Zr4CuP [P4/mcc] / DFT-r2SCAN / volume of the unit cell: 226.2 Å³ / number of atoms in the cell: 12 / volume per atom: 18.85 Å³